DFT results

According to r²SCAN+rVV10, HfSeS (space group No. 156) has a shear elastic modulus of 26 GPa and a tensile modulus of 63 GPa.
According to r²SCAN+rVV10, CuCd3 (space group P63/mmc) has a shear elastic modulus of 33 GPa and a tensile modulus of 89 GPa.
According to DFT-r2SCAN, Y<sub>3</sub>MgAgAu<sub>2</sub>Al<sub>2</sub> (space group No. 38) has a shear elastic modulus of 36.9 GPa, a tensile modulus of 97.0 GPa, a Poisson ratio (ν) of 0.31, a volumetric mass density of 7.25 g/cm³, an incompressibility K of 86.9 GPa and a universal anisotropic index of 1.5.
According to r²SCAN+rVV10, Ti3Ge (space group Pm-3m) has a shear elastic modulus of 59 GPa and a tensile modulus of 155 GPa.
At the r²SCAN+rVV10 level, GaAlSe3 (space group R3m) shows a shear elastic modulus of 25 GPa and a tensile modulus of 62 GPa.
According to r²SCAN+rVV10, ordered Rb<sub>0.5</sub>Li<sub>0.5</sub>Cl (space group No. 63) has a shear elastic modulus of 10.6 GPa, a tensile modulus of 27.4 GPa, a Poisson ratio (ν) of 0.30, a volumetric mass density of 2.60 g/cm³, an incompressibility K of 22.2 GPa and a universal anisotropic index of 1.3.
According to r²SCAN+rVV10, ordered Hg<sub>0.25</sub>Cd<sub>0.75</sub>Te (space group No. 215) has a shear elastic modulus of 13 GPa and a tensile modulus of 37 GPa.
At the DFT-r2SCAN level, Sc<sub>3</sub>Zn<sub>2</sub>Sn (space group No. 65) shows a shear elastic modulus of 34.5 GPa, a tensile modulus of 90.2 GPa, a Poisson ratio (ν) of 0.31, a volumetric mass density of 5.37 g/cm³, an incompressibility K of 78.4 GPa and a universal anisotropic index of 5.0.
According to DFT-r2SCAN, Sc<sub>4</sub>Ag<sub>3</sub>Ga (space group No. 123) has a shear elastic modulus of 35.8 GPa, a tensile modulus of 94.6 GPa, a Poisson ratio (ν) of 0.32, a volumetric mass density of 6.06 g/cm³, an incompressibility K of 88.4 GPa and a universal anisotropic index of 1.4.
At the DFT-r2SCAN level, Mn<sub>4</sub>NiRhAlGe (space group No. 25) shows a shear elastic modulus of 50 GPa and a tensile modulus of 131 GPa.
At the DFT-r2SCAN level, Ca<sub>3</sub>Au (space group No. 62) shows a shear elastic modulus of 10.4 GPa, a tensile modulus of 27.7 GPa, a Poisson ratio (ν) of 0.33, a volumetric mass density of 4.00 g/cm³, an incompressibility K of 26.2 GPa and a universal anisotropic index of 1.5.
At the DFT-r2SCAN level, EuAu<sub>2</sub>Ge<sub>2</sub> (space group No. 139) shows a shear elastic modulus of 26.3 GPa, a tensile modulus of 71.4 GPa, a Poisson ratio (ν) of 0.36, a volumetric mass density of 11 g/cm³, an incompressibility K of 81.9 GPa and a universal anisotropic index of 1.5.
According to DFT-r2SCAN, Sr<sub>4</sub>Cu<sub>3</sub>Si (space group No. 25) has a shear elastic modulus of 17.7 GPa, a tensile modulus of 44.8 GPa, a Poisson ratio (ν) of 0.27, a volumetric mass density of 4.18 g/cm³, an incompressibility K of 30.7 GPa and a universal anisotropic index of 1.0.
At the DFT-r2SCAN level, RhPdAuSn (space group No. 47) shows a shear elastic modulus of 56.4 GPa, a tensile modulus of 153 GPa, a Poisson ratio (ν) of 0.35, a volumetric mass density of 13.3 g/cm³, an incompressibility K of 172 GPa and a universal anisotropic index of 0.74.
At the r²SCAN+rVV10 level, Li<sub>2</sub>Bi<sub>4</sub>Se<sub>7</sub> (space group No. 164) shows a shear elastic modulus of 12 GPa and a tensile modulus of 33 GPa.
At the DFT-r2SCAN level, ScRh<sub>2</sub>In (space group No. 225) shows a shear elastic modulus of 81 GPa and a tensile modulus of 209 GPa.